Fe3Co2Ni [P4mm, No. 99], (110) face, 6.9-Å-thick slab by HISS -> calculated band gap 0.00 eV
MnAl6Ge2 [P-62m, No. 189] by PBEsol+DMFT -> calculated band gap 0.00 eV
Ga3BP4 [I-42m], Fmm2 order by PBEsol -> calculated band gap 1.08 eV
La3In2 [Immm, No. 71], (010) face, 11.1-Å-thick slab by HSE06 -> calculated band gap 0.00 eV